MgFeB14 [Imma]; r2SCAN; a-axis hole mass mh,a: 4.3 m0; c-axis hole effective mass: 8.8 m0; b-axis hole effective mass: 10 m0
alpha-GeSe [Pnma]; r²SCAN+rVV10; a-axis hole mass mh,a: 0.70 m0; c-axis hole effective mass: 1.2 m0; b-axis hole effective mass: 1.6 m0
BaN₃W [C2/m]; r2SCAN; hole effective mass at 15° from [101̄]: 1.2 m0; b-axis hole effective mass: 3.1 m0; hole effective mass at 26° from [101]: 4.0 m0
AgAsOSe [P21]; r2SCAN; b-axis hole effective mass: 0.71 m0; hole effective mass mh* at 7° from [100]: 1.4 m0; mh* (7° from c*): 9.4 m0
I₂KRb [R3̄m]; r²SCAN+rVV10; ab-plane hole mass: 2.4 m0; c-axis hole effective mass: 2.4 m0
CsScP2Se3S4 [C2]; r²SCAN+rVV10; hole effective mass at 21° from [101̄]: 1.8 m0; hole effective mass at 5° from [101]: 3.8 m0; b-axis hole effective mass: 3.9 m0
TaNbO4 [I41md]; r2SCAN; ab-plane hole mass: 5.0 m0; c-axis hole effective mass: 0.66 m0
AsRuTe [P2₁]; r2SCAN; hole effective mass mh* at 12° from [100]: 0.62 m0; b-axis hole effective mass: 1.2 m0; mh* (12° from c*): 3.4 m0
As₂O₈PuTl [C2/m]; r2SCAN; m* of holes at 14° from the c-axis: 2.2 m0; hole effective mass mh* at 14° from the (100) normal: 3.9 m0; b-axis hole effective mass: 6.5 m0
As₂BaO₈Sn [C2/m]; r2SCAN; b-axis hole effective mass: 1.7 m0; hole effective mass at 10° from [101̄]: 2.2 m0; hole effective mass at 8° from [101]: 13 m0
F₆GaInSn [P3m1]; r²SCAN+rVV10; ab-plane hole mass: 3.7 m0; c-axis hole effective mass: 5.5 m0
Cl₆CuKPb [C2]; r²SCAN+rVV10; b-axis hole effective mass: 8.8 m0; hole effective mass at 18° from [101]: 20 m0; hole effective mass at 21° from [101̄]: 47 m0